DFT results

With LDA, we obtain for YB6 in Pm-3m a cell volume (7 atoms) of 65.75 Å³.
Calculations on Na2NiCl4 in I41/amd with PET-OMat-S (machine-learned potential) yield a cell volume of 669.5 Å³ and a number of atoms in the cell of 28.